Compound; Space group; Case; Functional; Remark; Result
Sr3B2S6; C2/c; Be on B's site; r2SCAN with HSE06 band edges; -; "zero phonon line (electron capture at charge 0) 2.40 eV; relaxation energy (electron capture at charge 0) 0.90 eV; mean phonon energy (electron capture at charge 0) 34 meV; lower bound on the Huang Rhys factor (electron capture at charge 0) 26.3; classical barrier to nonradiative capture (electron capture at charge 0) 0.63 eV; emission peak if radiative (electron capture at charge 0) 1.50 eV"
Pb2ZrTiO6; R3m; F on O's site, site 9b at 0.17 0.83 0.29; r2SCAN with HSE06 band edges; further charges may be stable; "zero phonon line (hole capture at charge 0) 3.26 eV; relaxation energy (hole capture at charge 0) 0.80 eV; mean phonon energy (hole capture at charge 0) 79 meV; classical barrier to nonradiative capture (hole capture at charge 0) 1.87 eV; emission peak if radiative (hole capture at charge 0) 2.45 eV; emission width at 300 K (hole capture at charge 0) 0.62 eV"
Cu2GaBS4; I-4; S antisite on the B site; r2SCAN with HSE06 band edges; -; "zero phonon line (hole capture at charge -2) 1.55 eV; relaxation energy (hole capture at charge -2) 0.13 eV; emission peak if radiative (hole capture at charge -2) 1.42 eV; emission width at 300 K (hole capture at charge -2) 0.20 eV"
BaAsSe3; P21/c; P on Se's site, site 4e at 0.36 0.5 0.27; r2SCAN+rVV10 with HSE06 band edges; -; "zero phonon line (electron capture at charge 0) 1.18 eV; relaxation energy (electron capture at charge 0) 0.36 eV; mean phonon energy (electron capture at charge 0) 31 meV; lower bound on the Huang Rhys factor (electron capture at charge 0) 11.6; classical barrier to nonradiative capture (electron capture at charge 0) 0.47 eV; emission peak if radiative (electron capture at charge 0) 0.82 eV"
AuGaS2; Cc; Ga self-interstitial; r2SCAN with HSE06 band edges; -; "zero phonon line (electron capture at charge 0) 1.11 eV; relaxation energy (electron capture at charge 0) 1.36 eV"
ZrSi2O6; C2/c; Zr antisite on the Si site; r2SCAN with HSE06 band edges; -; "zero phonon line (electron capture at charge +1) 5.59 eV; relaxation energy (electron capture at charge +1) 2.31 eV; mean phonon energy (electron capture at charge +1) 55 meV; classical barrier to nonradiative capture (electron capture at charge +1) 1.16 eV; emission peak if radiative (electron capture at charge +1) 3.28 eV; emission width at 300 K (electron capture at charge +1) 0.95 eV"
BeCdGe2P4; I-4; Ge antisite on the Cd site; r2SCAN with HSE06 band edges; further charges may be stable; "zero phonon line (hole capture at charge +1) 1.20 eV; relaxation energy (hole capture at charge +1) 0.25 eV; mean phonon energy (hole capture at charge +1) 36 meV; lower bound on the Huang Rhys factor (hole capture at charge +1) 7.0; classical barrier to nonradiative capture (hole capture at charge +1) 0.89 eV; emission peak if radiative (hole capture at charge +1) 0.95 eV"
RbDyS2; R-3m; Zr on Dy's site; r2SCAN+rVV10 with HSE06 band edges; further charges may be stable; "zero phonon line (hole capture at charge 0) 2.45 eV; relaxation energy (hole capture at charge 0) 0.41 eV; mean phonon energy (hole capture at charge 0) 33 meV; lower bound on the Huang Rhys factor (hole capture at charge 0) 12.3; classical barrier to nonradiative capture (hole capture at charge 0) 2.58 eV; emission peak if radiative (hole capture at charge 0) 2.04 eV"
high-temperature clinoenstatite (magnesium metasilicate); -; Mg antisite on the Si site; r2SCAN with HSE06 band edges; -; "zero phonon line (electron capture at charge -1) 3.38 eV; relaxation energy (electron capture at charge -1) 1.37 eV; mean phonon energy (electron capture at charge -1) 69 meV; lower bound on the Huang Rhys factor (electron capture at charge -1) 20.0; classical barrier to nonradiative capture (electron capture at charge -1) 0.73 eV; emission peak if radiative (electron capture at charge -1) 2.01 eV"
C; Fd-3m; Pt on C's site; r2SCAN with HSE06 band edges; -; "zero phonon line (electron capture at charge +1) 2.66 eV; relaxation energy (electron capture at charge +1) 0.30 eV; mean phonon energy (electron capture at charge +1) 84 meV; lower bound on the Huang Rhys factor (electron capture at charge +1) 3.6; classical barrier to nonradiative capture (electron capture at charge +1) 4.61 eV; emission peak if radiative (electron capture at charge +1) 2.36 eV"
CuBS2; I-42d; S vacancy; r2SCAN with HSE06 band edges; further charges may be stable; "zero phonon line (hole capture at charge -1) 1.56 eV; relaxation energy (hole capture at charge -1) 0.17 eV; mean phonon energy (hole capture at charge -1) 49 meV; classical barrier to nonradiative capture (hole capture at charge -1) 2.83 eV; emission peak if radiative (hole capture at charge -1) 1.39 eV; emission width at 300 K (hole capture at charge -1) 0.25 eV"
gallium nitride; -; Bi replacing Ga; DD-RSH-CAM; further charges may be stable; "zero phonon line (hole capture at charge +1) 1.85 eV; relaxation energy (hole capture at charge +1) 0.64 eV; mean phonon energy (hole capture at charge +1) 71 meV; lower bound on the Huang Rhys factor (hole capture at charge +1) 9.1; classical barrier to nonradiative capture (hole capture at charge +1) 0.57 eV; emission peak if radiative (hole capture at charge +1) 1.21 eV"
zinc-blende cadmium selenide; F-43m; Se antisite on the Cd site; r2SCAN+rVV10 with HSE06 band edges; -; "zero phonon line (electron capture at charge +1) 1.00 eV; relaxation energy (electron capture at charge +1) 0.47 eV; mean phonon energy (electron capture at charge +1) 18 meV; lower bound on the Huang Rhys factor (electron capture at charge +1) 25.7; classical barrier to nonradiative capture (electron capture at charge +1) 0.15 eV; emission peak if radiative (electron capture at charge +1) 0.53 eV"
CdZnSe2; P-4m2; Se vacancy; r2SCAN+rVV10 with HSE06 band edges; further charges may be stable; "zero phonon line (hole capture at charge +1) 1.11 eV; relaxation energy (hole capture at charge +1) 1.30 eV; mean phonon energy (hole capture at charge +1) 9 meV; lower bound on the Huang Rhys factor (hole capture at charge +1) 152.1; classical barrier to nonradiative capture (hole capture at charge +1) 0.01 eV"
Zn4P6ON12; I-43m; C on N's site; r2SCAN with HSE06 band edges; -; "zero phonon line (hole capture at charge -1) 2.47 eV; relaxation energy (hole capture at charge -1) 0.73 eV; mean phonon energy (hole capture at charge -1) 97 meV; lower bound on the Huang Rhys factor (hole capture at charge -1) 7.6; classical barrier to nonradiative capture (hole capture at charge -1) 1.03 eV; emission peak if radiative (hole capture at charge -1) 1.74 eV"
RbSn2(PO4)3; R-3; Sb on Sn's site, site 6c at 0 0 0.34; r2SCAN with HSE06 band edges; -; "zero phonon line (hole capture at charge -1) 3.79 eV; relaxation energy (hole capture at charge -1) 1.38 eV; mean phonon energy (hole capture at charge -1) 75 meV; classical barrier to nonradiative capture (hole capture at charge -1) 1.05 eV; emission peak if radiative (hole capture at charge -1) 2.41 eV; emission width at 300 K (hole capture at charge -1) 0.80 eV"
CdZnO2; Pna2_1; N replacing O, 4a position with (x, y, z) = (0.1, 0.14, 0.41); r2SCAN with HSE06 band edges; -; "zero phonon line (hole capture at charge -1) 1.40 eV; relaxation energy (hole capture at charge -1) 0.34 eV; mean phonon energy (hole capture at charge -1) 37 meV; lower bound on the Huang Rhys factor (hole capture at charge -1) 9.3; classical barrier to nonradiative capture (hole capture at charge -1) 0.81 eV; emission peak if radiative (hole capture at charge -1) 1.05 eV"
MgSnAsP; I2_12_12_1; P vacancy; r2SCAN+rVV10 with HSE06 band edges; -; "zero phonon line (hole capture at charge -1) 0.88 eV; relaxation energy (hole capture at charge -1) 0.24 eV; mean phonon energy (hole capture at charge -1) 17 meV; lower bound on the Huang Rhys factor (hole capture at charge -1) 14.1; classical barrier to nonradiative capture (hole capture at charge -1) 0.43 eV; emission peak if radiative (hole capture at charge -1) 0.64 eV"
BaBPO5; P3221; Be on B's site; r2SCAN with HSE06 band edges; further charges may be stable; "zero phonon line (electron capture at charge 0) 5.79 eV; relaxation energy (electron capture at charge 0) 1.57 eV; mean phonon energy (electron capture at charge 0) 97 meV; classical barrier to nonradiative capture (electron capture at charge 0) 2.84 eV; emission peak if radiative (electron capture at charge 0) 4.22 eV; emission width at 300 K (electron capture at charge 0) 0.94 eV"
Ba4PtTi2O10; Cmce; N replacing O, 16g site at (0.23, 0.11, 0.96); r2SCAN with HSE06 band edges; -; "zero phonon line (electron capture at charge 0) 1.95 eV; relaxation energy (electron capture at charge 0) 0.91 eV; mean phonon energy (electron capture at charge 0) 57 meV; lower bound on the Huang Rhys factor (electron capture at charge 0) 16.1; classical barrier to nonradiative capture (electron capture at charge 0) 0.29 eV; emission peak if radiative (electron capture at charge 0) 1.04 eV"
ZnBe2S3; Fdd2; interstitial H; r2SCAN with HSE06 band edges; -; "zero phonon line (electron capture at charge 0) 2.29 eV; relaxation energy (electron capture at charge 0) 1.12 eV; mean phonon energy (electron capture at charge 0) 41 meV; lower bound on the Huang Rhys factor (electron capture at charge 0) 27.4; classical barrier to nonradiative capture (electron capture at charge 0) 0.30 eV; emission peak if radiative (electron capture at charge 0) 1.17 eV"
orthorhombic zirconium tungsten phosphate; -; Nb replacing Zr; r2SCAN with HSE06 band edges; further charges may be stable; "zero phonon line (hole capture at charge 0) 3.71 eV; relaxation energy (hole capture at charge 0) 0.84 eV; mean phonon energy (hole capture at charge 0) 107 meV; lower bound on the Huang Rhys factor (hole capture at charge 0) 7.9; emission peak if radiative (hole capture at charge 0) 2.87 eV"
LaBi3Te6; P2_1/m; Te antisite on the Bi site, reduced coordinates (0.96, 0.25, 0.7), position 2e; r2SCAN+rVV10 with HSE06 band edges; -; "zero phonon line (hole capture at charge 0) 0.58 eV; relaxation energy (hole capture at charge 0) 0.24 eV; mean phonon energy (hole capture at charge 0) 11 meV; lower bound on the Huang Rhys factor (hole capture at charge 0) 21.5; classical barrier to nonradiative capture (hole capture at charge 0) 0.13 eV; emission peak if radiative (hole capture at charge 0) 0.35 eV"
Mg3ZnO4; Cmmm; N replacing O, 4h site at (0.25, 0, 0.5); r2SCAN with HSE06 band edges; -; "zero phonon line (electron capture at charge 0) 3.09 eV; mean phonon energy (electron capture at charge 0) 66 meV; emission peak if radiative (electron capture at charge 0) 1.96 eV"